rock salt NTb
functional: revPBE+D3
conventional cell volume (8 atoms): 117.9 Å³

OsSi$_3$Th (I4mm, tetragonal)
functional: GGA-PBEsol
conventional cell volume (10 atoms): 175.5 Å³

GaHgSTe (P$\bar{3}$m1, trigonal)
functional: LDA
conventional cell volume: 192.7 Å³
number of atoms in the cell: 8
volume per atom: 24.08 Å³

Ni$_3$Sr (R$\bar{3}$m, rhombohedral)
functional: r²SCAN
conventional cell volume (hexagonal axes, Z = 9): 555.0 Å³
volume per atom: 15.42 Å³

F$_4$LiY (P4/mmm, tetragonal)
functional: r²SCAN
conventional cell volume (6 atoms): 72.25 Å³
volume per atom: 12.04 Å³

AsMo$_2$P (P$\bar{6}$m2, hexagonal)
functional: GGA-PBE
conventional cell volume: 61.70 Å³
number of formula units Z: 1

AsCHfMo (P3m1, trigonal)
functional: PET-OMAD-S (machine-learned potential)
conventional cell volume: 56.34 Å³
number of atoms in the cell: 4

Ge2Sc2Te5 (P-3m1)
functional: rev-vdW-DF2
conventional cell volume (Z = 1): 256.8 Å³

AlAs$_2$B$_4$In$_3$Sb$_6$ (Cm, monoclinic)
functional: r2SCAN+rVV10
conventional cell volume (32 atoms): 760.2 Å³

Fe3Pt (Fm-3m)
functional: r²SCAN
conventional cell volume: 207.8 Å³
number of atoms in the cell: 16

TiRuO4 (Cmmm)
functional: GGA-PBE
conventional cell volume: 129.7 Å³
number of formula units Z: 2
volume per atom: 10.81 Å³

MgO (Fm-3m)
functional: PBE+U
conventional cell volume: 76.95 Å³
number of formula units Z: 4

rutile O$_2$Sn (P4$_2$/mnm, tetragonal)
functional: PET-MAD-S 1.6 (machine-learned potential)
conventional cell volume (Z = 2): 72.51 Å³

HgKO$_2$Rb (I4mm, tetragonal)
functional: r²SCAN
conventional cell volume (Z = 2): 230.4 Å³
volume per atom: 23.04 Å³

InMoS$_2$ (P$\bar{6}$m2, hexagonal)
functional: vdW-DF3-opt2
conventional cell volume (Z = 1): 80.64 Å³

BaHfAl (Cmcm)
functional: GGA-PBEsol
conventional cell volume: 5104 Å³
number of atoms in the cell: 156

Al$_2$La$_3$Y (Pmc2$_1$, orthorhombic)
functional: r²SCAN
conventional cell volume (12 atoms): 359.0 Å³

Co5Al2Te3 (P4/nmm)
functional: r2SCAN+rVV10
conventional cell volume: 355.8 Å³
number of atoms in the cell: 20

C12H14N2O2S (P21)
functional: r2SCAN+rVV10
conventional cell volume (62 atoms): 551.2 Å³

CoCs$_4$MnS$_4$ (I222, orthorhombic)
functional: MACE-MPA-0 (machine-learned potential)
conventional cell volume (Z = 2): 663.6 Å³
volume per atom: 33.18 Å³

fcc Cu
functional: GGA-PBEsol
conventional cell volume (4 atoms): 45.35 Å³
volume per atom: 11.34 Å³

Ba$_4$LaO$_4$ (I4/m, tetragonal)
functional: r²SCAN
conventional cell volume (Z = 2): 419.2 Å³

AgCl$_6$Cs$_2$Sb double perovskite (Fm$\bar{3}$m, cubic)
functional: optB86b-vdW
conventional cell volume: 1207 Å³
number of atoms in the cell: 40

As$_2$NiPdZn$_2$ (P$\bar{4}$m2, tetragonal)
functional: BEEF-vdW
conventional cell volume: 102.3 Å³
number of atoms in the cell: 6

Ag$_8$SeTe$_3$ (P1, triclinic)
functional: r²SCAN
conventional cell volume: 270.9 Å³
number of formula units Z: 1

beta-CK$_2$O$_3$
functional: PET-MAD-S 1.6 (machine-learned potential)
conventional cell volume (Z = 4): 372.5 Å³

BCo$_2$ (I4/mmm, tetragonal)
functional: r²SCAN
conventional cell volume (Z = 2): 56.00 Å³
volume per atom: 9.334 Å³

CNb (F$\bar{4}$3m, cubic)
functional: SevenNet-0 (machine-learned potential)
conventional cell volume (8 atoms): 115.0 Å³

zinc blende AlP (F$\bar{4}$3m, cubic)
functional: GGA-PBEsol
conventional cell volume: 163.4 Å³
number of atoms in the cell: 8
volume per atom: 20.43 Å³

NO$_5$PrSrTc$_2$ (C2, monoclinic)
functional: r²SCAN
conventional cell volume: 247.8 Å³
number of formula units Z: 2

CuI$_6$K$_2$Y (Fm$\bar{3}$m, cubic)
functional: PET-OMat-S (machine-learned potential)
conventional cell volume: 1640 Å³
number of formula units Z: 4

HfPdAgZn (F-43m)
functional: HSE06
conventional cell volume (16 atoms): 270.4 Å³
volume per atom: 16.90 Å³